Simulation summary

Q: What does HSE06 give for In$_{2}$AlGaNSb$_{3}$ (#25)?
A: The conventional cell volume (8 atoms) is 210.2 Å³.

Q: What does RPBE give for W$_{7}$Mo (#12)?
A: The conventional cell volume is 257.7 Å³ and the number of atoms in the cell is 16.

Q: What does vdW-DF2 give for KO$_{2}$Cl (#63)?
A: The conventional cell volume is 299.6 Å³ and the number of formula units Z is 4.

Q: What does r2SCAN give for Cu$_{2}$ZnO$_{4}$ (#141)?
A: The conventional cell volume (Z = 4) is 305.8 Å³ and the volume per atom is 10.92 Å³.

Q: What does PET-MAD-S 1.6 (machine-learned potential) give for W$_{2}$Nb$_{3}$ (#69)?
A: The conventional cell volume (Z = 4) is 345.3 Å³.

Q: What does r2SCAN give for B20 FeGe (#198)?
A: The conventional cell volume (8 atoms) is 105.4 Å³ and the volume per atom is 13.17 Å³.

Q: What does r2SCAN give for Al4Ge (R-3m)?
A: The conventional cell volume (hexagonal axes, 15 atoms) is 246.2 Å³.

Q: What does PBEsol give for BaAg$_{2}$Sn (#166)?
A: The conventional cell volume (hexagonal axes, 12 atoms) is 329.4 Å³.

Task: estimate the MACE-MPA-0+D3(BJ) (machine-learned potential) result for Ba$_{2}$GaFe$_{3}$O$_{8}$ (#143) (remark: not the ground state).
Answer: conventional cell volume 237.8 Å³ and number of atoms in the cell 14

Task: estimate the r2SCAN result for MgTi$_{11}$B$_{24}$ (#166).
Answer: conventional cell volume (hexagonal axes) 926.6 Å³ and number of formula units Z 3

Q: What does PET-OMat-S (machine-learned potential) give for MoSi$_{2}$C$_{3}$ (#156)?
A: The conventional cell volume (12 atoms) is 134.6 Å³.

Task: estimate the PBEsol+D3(BJ) result for zinc-blende ZnTe.
Answer: conventional cell volume 215.5 Å³ and number of formula units Z 4

Q: What does PBEsol give for KLiAgVO$_{4}$ (#82)?
A: The conventional cell volume is 215.0 Å³ and the number of atoms in the cell is 16.

Task: estimate the PBEsol result for RbZn$_{4}$As$_{3}$ (#123).
Answer: conventional cell volume (8 atoms) 174.5 Å³ and volume per atom 21.81 Å³

Task: estimate the PBEsol result for Cd$_{3}$ZnTe$_{4}$ (#65).
Answer: conventional cell volume (16 atoms) 422.6 Å³

Task: estimate the PBEsol result for Ba2CdIn7 (P-4m2).
Answer: conventional cell volume (Z = 1) 285.4 Å³ and volume per atom 28.54 Å³